DFT results

| crystal | symmetry | system | method | remark | result |
|---|---|---|---|---|---|
| BiTiRuO6 | P312 | - | HSE06 | - | calculated least direct gap 1.43 eV |
| F6MgPd | R-3 | electron carriers | r2SCAN + SOC | The electrons are so heavy that they may hop rather than move in bands, which the calculation assumes | highest power factor over relaxation time (300 K) 15 ×10¹⁰ W/(m K² s); highest power factor over relaxation time (600 K) 14 ×10¹⁰ W/(m K² s); highest power factor over relaxation time (900 K) 11 ×10¹⁰ W/(m K² s) |
| La2CoSe | Cmcm | - | r2SCAN+rVV10 | - | nearest neighbours (Co–Co) 2.31 Å; nearest neighbours (La–Co) 2.96 Å; nearest neighbours (La–Se) 2.99 Å |
| GeIr4La2P3 | P-4m2 | - | r2SCAN | - | shear modulus 75.6 GPa; Young's modulus 199 GPa; Poisson ratio 0.32; density 11.6 g/cm³; hydrostatic bulk modulus 182 GPa; universal anisotropy index 0.28 |